DFT results

DFT-r2SCAN run on TiVMnN in I4mm finished: L* (CIELAB colour) = 75, a* coordinate in CIELAB color space = 1, b* = -1, CIELAB chroma C* = 2
DFT-r2SCAN run on ZrTaGa2 in Pnma finished: L* (CIELAB colour) = 76, a* coordinate in CIELAB color space = 2, b* = 3, CIELAB chroma C* = 4
DFT-r2SCAN run on Ca3Pd2Ag in P4/mmm finished: L* (CIELAB colour) = 86, a* coordinate in CIELAB color space = 5, b* = 11, CIELAB chroma C* = 12
DFT-r2SCAN run on Hf2ZrTi3N6 in C2/m finished: L* (CIELAB colour) = 90, a* coordinate in CIELAB color space = -3, b* = 28, CIELAB chroma C* = 28
r2SCAN+rVV10 run on 1T-NbSe2 finished: L* (CIELAB colour) = 63, a* coordinate in CIELAB color space = 10, b* = 12, CIELAB chroma C* = 15
DFT-r2SCAN run on CaHfNi4Si4 in P4/mmm finished: L* (CIELAB colour) = 72, a* coordinate in CIELAB color space = 3, b* = 4, CIELAB chroma C* = 5
DFT-r2SCAN run on Ba6In2O in Fm-3m finished: L* (CIELAB colour) = 72, a* coordinate in CIELAB color space = -4, b* = 16, CIELAB chroma C* = 16
DFT-r2SCAN run on YZr5 in P-62m finished: L* (CIELAB colour) = 83, a* coordinate in CIELAB color space = 0.00, b* = 0.00, CIELAB chroma C* = 0.00